Calculated properties

compound & space group & theory & real permittivity ε′ at 633 nm & imaginary dielectric function ε2(633 nm) \\
\hline
TbMg3 & Fm-3m & r²SCAN & -1.2 & 18 \\